* AgCd2AlO4 (space group No. 121): DFT (r2SCAN) cell volume per atom 14.3 A^3/atom